DFT results

With PET-OMat-S (machine-learned potential), we obtain for In₂PbBi₂ [C2/m, #12] (remark: without LO-TO splitting) a highest-frequency Γ mode without LO–TO splitting of 86 cm⁻¹.